crystal & space group & functional & remark & result \\
\hline
Sr$_{2}$PtRh$_{3}$ & R$\bar{3}$m, no. 166 & OFR2 & - & unit cell volume (hexagonal axes, 18 atoms) 338.8 Å³; volume per atom 18.82 Å³ \\
L12 Ni$_{3}$Fe & - & EAM (force field) & - & unit cell volume (Z = 1) 44.40 Å³ \\
Cd3GeN & Pm-3m & DFT (LDA) & - & unit cell volume (Z = 1) 88.80 Å³ \\
TiNiGe$_{2}$ & Pmn2$_{1}$, no. 31 & SevenNet-0 (machine-learned potential) & doubtful: it relaxed to a cell whose proportions differ from the given one's by over 8% & unit cell volume (Z = 2) 118.4 Å³; volume per atom 14.80 Å³ \\